DFT results

Crystal & Space group & System & lab value & Functional & Result \\
\hline
neodymium(III) iodate (Nd(IO$_3$)$_3$) & P2$_1$/c & native oxygen interstitial (O$_{i}$), Δμ from equilibrium with the host's decomposition products & - & r2SCAN with HSE06 band edges & formation energy with Fermi level in mid gap 1.50 eV \\
Li$_4$MnFe$_3$O$_8$ & C2/m & - & - & r2SCAN+U & volume 9 Å³ per atom \\
RuSi$_4$P$_4$ & P1 & - & - & r2SCAN meta-GGA & powder d 16.5 pm/V; largest d with pump and harmonic polarised alike 30.8 pm/V; Miller ratio 0.009 pm/V \\
(10-13)-oriented CoSn-type PtTl surface & - & - & - & r2SCAN meta-GGA & work function 4.2 eV \\
La$_5$Ru$_3$Al$_2$ & I2$_1$3 & - & - & r2SCAN meta-GGA & quadrupole coupling size (Al) 9.23 MHz; highest NQR line (Al) 2.77 MHz \\
lutetium dititanate (Lu$_2$Ti$_2$O$_7$) & C2/m & - & Lu2Ti2O7 (Fd-3m): density 7290 kg/m³ & r2SCAN meta-GGA & energy above hull 21 meV/atom; cohesive energy 7.04 eV/atom; density 5.94 g/cm³ \\
ZrCuGaAl & Pmmm & - & - & r2SCAN meta-GGA & mean Bader basin volume (Zr) 14.7 Å³; mean Bader basin volume (Cu) 16.5 Å³; mean Bader basin volume (Ga) 18.8 Å³; mean Bader basin volume (Al) 14.3 Å³ \\
Fr$_2$RbMoF$_6$ & Fm-3m & - & - & r2SCAN+U & effective density of valence states at 300 K 4.6e+21 per cm³; distance to the next valence band of its spin 0.00 eV \\